Simulation summary

| formula | symmetry | functional | E_form [eV atom⁻¹] |
|---|---|---|---|
| trigonal AlCs₂H₆Li | P3̄m1 | DFT-r2SCAN | -0.4 |